DFT results

We ran CHGNet 0.3.0 (machine-learned potential) on EuI₂ [#62] and found that its conventional cell volume is 522.9 Å³ and its number of formula units Z is 4.
When PtB₂O₄ [#15] is calculated with r2SCAN meta-GGA, the conventional cell volume (28 atoms) is 252.2 Å³ and the volume per atom is 9.007 Å³.
We ran r2SCAN meta-GGA on Ho₅AsS₅ [#12] and found that its conventional cell volume is 507.8 Å³ and its number of atoms in the cell is 22.
We ran r2SCAN+D3(BJ) on Cd2SSe [P-4m2] and found that its conventional cell volume (8 atoms) is 212.4 Å³.
When ordered Hg₀.₅Zn₀.₅S [#33] is calculated with Stillinger-Weber (force field), the conventional cell volume is 357.0 Å³, the number of atoms in the cell is 16 and the volume per atom is 22.31 Å³.
We ran r2SCAN meta-GGA on V3SiS6 [P63/mcm] and found that its conventional cell volume is 328.0 Å³, its number of atoms in the cell is 20 and its volume per atom is 16.40 Å³.
When VSn₂ [#180] is calculated with SevenNet-l3i5 (machine-learned potential), the conventional cell volume (9 atoms) is 186.1 Å³.
When Li₄PCl [#166] is calculated with vdW-DF-cx, the conventional cell volume (hexagonal axes, 18 atoms) is 334.2 Å³ and the volume per atom is 18.57 Å³.